DFT results

| Compound | Space group | Method | Result |
|---|---|---|---|
| Si₂GeO₆ | C222 | vdW-DF-cx | unit cell volume (Z = 2) 265.1 Å³ |
| VZrSi₂ | P4/mmm | SevenNet-l3i5 (machine-learned potential) | unit cell volume (4 atoms) 73.05 Å³ |
| VTa₇ | Pmmm | PBEsol | unit cell volume (Z = 1) 137.1 Å³ |
| Au₂Ag₆TeSe₃ | R3 | r²SCAN | unit cell volume (hexagonal axes) 832.2 Å³; number of formula units Z 3 |